{"formula": "lead molybdenum sulfide Chevrel phase", "xc": "DFT (PBE)", "cell volume (hexagonal axes, Z = 3) [Å³]": 865.4, "volume per atom [Å³]": 19.23}
{"formula": "Fe3GaSn2", "sg": "P6/mmm", "xc": "r2SCAN meta-GGA", "cell volume (Z = 1) [Å³]": 102.9}
{"formula": "ZnRhTe", "sg": "F-43m", "xc": "DFT (PBEsol)", "cell volume [Å³]": 225.9, "number of formula units Z": 4}
{"formula": "rhombohedral SnGe2Pb5", "sg": "#160", "xc": "SevenNet-l3i5 (machine-learned potential)", "remark": "doubtful: it relaxed to a cell whose proportions differ from the given one's by over 8%", "cell volume (hexagonal axes, 24 atoms) [Å³]": 898.0, "volume per atom [Å³]": 37.42}
{"formula": "triclinic Ta8Nb5", "sg": "#2", "xc": "r2SCAN meta-GGA", "cell volume (13 atoms) [Å³]": 234.4}
{"formula": "monoclinic Rb2CrMoCl6", "sg": "#15", "xc": "r2SCAN+U+rVV10", "cell volume (Z = 4) [Å³]": 1095, "volume per atom [Å³]": 27.38}
{"formula": "SrZnSi3", "sg": "I4mm", "xc": "DFT (PBE)", "cell volume (Z = 2) [Å³]": 196.4, "volume per atom [Å³]": 19.64}
{"formula": "BiSc3O6", "sg": "R-3", "xc": "HSE06 hybrid DFT", "cell volume (hexagonal axes) [Å³]": 412.1, "number of atoms in the cell": 30, "volume per atom [Å³]": 13.74}
{"formula": "rhombohedral InAlN2", "sg": "#160", "xc": "rev-vdW-DF2", "cell volume (hexagonal axes) [Å³]": 158.6, "number of formula units Z": 3, "volume per atom [Å³]": 13.22}
{"formula": "trigonal PdTeSe", "sg": "#164", "xc": "r2SCAN+rVV10", "cell volume [Å³]": 133.1, "number of atoms in the cell": 6}
{"formula": "tetragonal titanium orthosilicate", "sg": "#82", "xc": "DFT (PBEsol)", "cell volume [Å³]": 247.2, "number of formula units Z": 2}
{"formula": "zinc-blende cadmium sulfide", "xc": "Stillinger-Weber (force field)", "cell volume [Å³]": 198.7, "number of atoms in the cell": 8}